DFT results

PBE predicts that body-centered cubic Nb has a unit cell volume of 36.19 Å³, a number of atoms in the cell of 2 and a volume per atom of 18.10 Å³. PBEsol predicts that ZnSiSb2 (space group R3m, no. 160) has a unit cell volume (hexagonal axes) of 328.5 Å³, a number of atoms in the cell of 12 and a volume per atom of 27.38 Å³. r²SCAN+U predicts that Fe2OF4 (space group Amm2, no. 38) has a unit cell volume of 187.2 Å³ and a number of formula units Z of 2. PBEsol gives InTi (space group P4/mmm, no. 123) a unit cell volume (Z = 1) of 36.84 Å³. r2SCAN gives RhRuMn6 (space group P4/mmm, no. 123) a unit cell volume of 111.9 Å³ and a number of atoms in the cell of 8. r2SCAN predicts that Al2Li2Se3Te (space group C2, no. 5) has a unit cell volume of 397.1 Å³ and a number of formula units Z of 2. r2SCAN predicts that wurtzite HgTe has a unit cell volume of 142.5 Å³, a number of atoms in the cell of 4 and a volume per atom of 35.63 Å³. r²SCAN+U predicts that MoMn2CaBa4O12 (space group R3m, no. 160) has a unit cell volume (hexagonal axes) of 863.4 Å³ and a number of atoms in the cell of 60. LDA predicts that PbCu2MgTe4 (space group I-42m, no. 121) has a unit cell volume (16 atoms) of 479.5 Å³ and a volume per atom of 29.97 Å³. PET-OMat-S (machine-learned potential) predicts that Mg2CdS2Se (space group Imm2, no. 44) has a unit cell volume of 302.8 Å³, a number of formula units Z of 2 and a volume per atom of 25.24 Å³. r²SCAN+D3(BJ)+SOC gives Ru6TiW (space group P-6m2, no. 187) a unit cell volume (Z = 1) of 111.0 Å³. HSE06+D3(BJ) predicts that V2Te (space group P4/nmm, no. 129) has a unit cell volume (Z = 2) of 98.36 Å³.